Simulation summary

According to r²SCAN, monoclinic Sr2ZnMoO6 [C2/m] has a unit cell volume of 248.4 Å³ and a number of atoms in the cell of 20. At the PET-OMat-S (machine-learned potential) level, cubic Au2Sn3Pb [Pn-3m] shows a unit cell volume of 323.7 Å³ and a number of atoms in the cell of 12. According to MACE-MPA-0 (a learned potential that was trained on PBE), at its own relaxed structure and not DFT's, orthorhombic Ni3B [Pnma] has a unit cell volume (Z = 4) of 150.6 Å³. According to r²SCAN, trigonal Cr3SnC6SbTe2 [P3m1] has a unit cell volume (13 atoms) of 243.0 Å³ and a volume per atom of 18.69 Å³. At the GGA-PBEsol level, hexagonal TiNiIn [P63/mmc] shows a unit cell volume of 91.66 Å³, a number of atoms in the cell of 6 and a volume per atom of 15.28 Å³. At the GGA-PBE level, Ni6InSi6 [P6/mmm] shows a unit cell volume of 165.0 Å³ and a number of formula units Z of 1. According to MACE-MPA-0 (machine-learned potential), orthorhombic Ba2SrZrTi2O9 [Cmmm] has a unit cell volume of 408.5 Å³, a number of atoms in the cell of 30 and a volume per atom of 13.62 Å³. According to PET-OMAD-S (machine-learned potential), trigonal GaAl5N6 [P31m] has a unit cell volume (Z = 1) of 127.4 Å³. At the r2SCAN+rVV10 level, rhombohedral Ge6PbSe8 [R-3] shows a unit cell volume (hexagonal axes) of 1164 Å³ and a number of formula units Z of 3. According to BEEF-vdW, tetragonal YBiO2I2 [P4mm] has a unit cell volume (Z = 1) of 158.8 Å³. At the r²SCAN level, monoclinic AgIrF5 [C2/c] shows a unit cell volume of 439.6 Å³, a number of formula units Z of 4 and a volume per atom of 15.70 Å³. At the PET-OMat-S (machine-learned potential) level, rhombohedral LaPd2Cd [R-3m] shows a unit cell volume (hexagonal axes, 12 atoms) of 270.0 Å³. According to r²SCAN, orthorhombic YLuCu2In4 [Amm2] has a unit cell volume (Z = 2) of 335.9 Å³. At the LDA level, cubic TaCo [Pm-3m] shows a unit cell volume of 26.87 Å³ and a number of formula units Z of 1. According to r2SCAN+rVV10, monoclinic DySnO3Cl [C2/m] has a unit cell volume (24 atoms) of 381.6 Å³. At the HSE level, CsNaOsO4 [I-4] shows a unit cell volume of 336.5 Å³ and a number of formula units Z of 2. At the optB86b-vdW level, rhombohedral LiGeI3 [R-3] shows a unit cell volume (hexagonal axes) of 977.7 Å³ and a number of atoms in the cell of 30. At the LDA level, hexagonal CdS [P63mc] shows a unit cell volume (Z = 4) of 195.3 Å³. According to PET-OMAD-S (machine-learned potential), orthorhombic TaPd2 [Immm] has a unit cell volume (Z = 2) of 91.70 Å³ and a volume per atom of 15.28 Å³. At the r²SCAN level, Mo2AsP [Pmc21] shows a unit cell volume of 123.4 Å³, a number of atoms in the cell of 8 and a volume per atom of 15.42 Å³. According to r2SCAN+rVV10, orthorhombic K2PtBi2 [Cmcm] has a unit cell volume of 661.4 Å³, a number of formula units Z of 4 and a volume per atom of 33.07 Å³. According to MACE-MPA-0 (a learned potential that was trained on PBE), at its own relaxed structure and not DFT's, BeBr2 [Ibam] has a unit cell volume (Z = 4) of 393.8 Å³. At the GGA-PBE level, hexagonal SnZnO2 [P-6m2] shows a unit cell volume (4 atoms) of 63.42 Å³. At the r²SCAN level, hexagonal La12Ni23Rh36Au [P-6m2] shows a unit cell volume (Z = 1) of 1159 Å³ and a volume per atom of 16.10 Å³.